DFT results

Compound  Space group  Method  E above hull [meV per atom]  Cohesion energy [eV/atom]  Total density of states (TDOS) at EF [per eV per atom]  Unenhanced Sommerfeld coefficient γ [mJ/(mol K²)]  Density [g/cc]  Heat of formation with spin-orbit effects included [eV/atom]
tetragonal Hf2MoNi  P4/mmm, tetragonal  r2SCAN meta-GGA  80  6.00  0.79  7.40  12.48  -0.250